r2SCAN with spin–orbit coupling predicts that Sc2Rh5AlB2 [P4/mbm, #127] (remark: The undoped crystal's own electrons and holes change the coefficient by 10 μV/K or more up to 10²¹ per cm³ at 300 K, up to 10²¹ at 600 K and up to 10²¹ at 900 K, and the second set's often at heavier doping and lower temperature too. Those values hang on the overlap, and on giving electrons and holes the same relaxation time. r2SCAN can close a real gap. HSE06 gives these bands no gap) has a conductivity-to-relaxation-time ratio (undoped, a direction, 300 K) of 82 ×10¹⁸ per Ω m s, a conductivity-to-relaxation-time ratio (undoped, a direction, 600 K) of 77 ×10¹⁸ per Ω m s, a conductivity-to-relaxation-time ratio (undoped, a direction, 900 K) of 74 ×10¹⁸ per Ω m s, an intrinsic σ/τ along c at 300 K of 230 ×10¹⁸ per Ω m s, an intrinsic σ/τ along c at 600 K of 230 ×10¹⁸ per Ω m s and an intrinsic σ/τ along c at 900 K of 240 ×10¹⁸ per Ω m s.
DFT-r2SCAN gives Pd5SnSi [P4/mmm, #123] an optical dielectric constant (real part, 633 nm) of -7.7 and an optical dielectric constant (imaginary part, 633 nm) of 20.
DFT-r2SCAN predicts that Mg2Pt9Sb [P4/mmm, #123] has a 5d-projected local density of states at the Fermi level per eV per platinum atom of 0.72, a 5s-projected local density of states at the Fermi level per eV per antimony atom of 0.015 and a 5p-projected local density of states at the Fermi level per eV per antimony atom of 0.14.
r2SCAN+rVV10 predicts that Sb2Po2Te [P-3m1] has an E_f of -0.1 eV/atom.